Computed values

Compound	Method	Mean Bader basin volume (Ni) [Å³]	Mean Bader basin volume (B) [Å³]
Cr23C6-type B₆Ni₂₃	r2SCAN meta-GGA	10.2	7.0